{"formula": "YbRh₃C", "sg": "Pm-3m", "xc": "r2SCAN", "conventional cell volume [Å³]": 70.55, "number of atoms in the cell": 5}